Simulation summary

When BaNbBiO6 (P312, No. 149) is calculated with AM05, the unit cell volume is 153.1 Å³ and the number of atoms in the cell is 9.

When SrAlPt2Sn (I-4m2, No. 119) is calculated with r2SCAN, the unit cell volume is 216.0 Å³, the number of formula units Z is 2 and the volume per atom is 21.60 Å³.

We ran PBEsol on ReRu (P3m1, No. 156) and found that its unit cell volume (10 atoms) is 139.4 Å³.

We ran r2SCAN+rVV10 on C9H12N2O4 (P21, No. 4) and found that its unit cell volume (54 atoms) is 462.8 Å³ and its volume per atom is 8.570 Å³.

When KLiF2 (P4/nmm) is calculated with r2SCAN, the unit cell volume is 105.0 Å³, the number of atoms in the cell is 8 and the volume per atom is 13.12 Å³.

When Ni7FeO8 (I4/mmm, No. 139) is calculated with r2SCAN+U, the unit cell volume is 297.0 Å³, the number of formula units Z is 2 and the volume per atom is 9.280 Å³.

When face-centered cubic platinum is calculated with PBEsol, the unit cell volume (4 atoms) is 60.18 Å³.

When Rh2NiAl (P4/mmm, No. 123) is calculated with PBEsol, the unit cell volume (Z = 1) is 50.24 Å³ and the volume per atom is 12.56 Å³.

When CdGaAsSe (R3m, No. 160) is calculated with PBEsol, the unit cell volume (hexagonal axes) is 301.9 Å³ and the number of formula units Z is 3.

We ran r2SCAN+U+rVV10 on CuNpO2(TeO3)2 (P-1, No. 2) and found that its unit cell volume is 177.2 Å³, its number of formula units Z is 1 and its volume per atom is 14.77 Å³.

When Ti2WSi6 (C222, No. 21) is calculated with r2SCAN, the unit cell volume is 246.4 Å³ and the number of atoms in the cell is 18.

When KNi(SeH)Se (P21/m, No. 11) is calculated with r2SCAN, the unit cell volume (Z = 2) is 232.5 Å³ and the volume per atom is 23.25 Å³.

We ran r2SCAN on BaCuGaSn2 (I4mm, No. 107) and found that its unit cell volume is 247.8 Å³, its number of atoms in the cell is 10 and its volume per atom is 24.78 Å³.

We ran r2SCAN on YTl2 (Imma) and found that its unit cell volume is 328.7 Å³ and its number of formula units Z is 4.

When AuIrSe2 (R-3m, No. 166) is calculated with PET-OMAD-S (machine-learned potential), the unit cell volume (hexagonal axes, 12 atoms) is 260.7 Å³ and the volume per atom is 21.73 Å³.

When Sc6BiO12 (R-3, No. 148) is calculated with r2SCAN+D3(BJ)-ATM, the unit cell volume (hexagonal axes) is 666.5 Å³ and the number of formula units Z is 3.